DFT results

| formula | theory | remark | total dielectric constant (electronic + ionic) |
|---|---|---|---|
| melt-quenched amorphous (HfO2)0.802(Al2O3)0.198 | r2SCAN | a learned potential made the glass | 15.463 |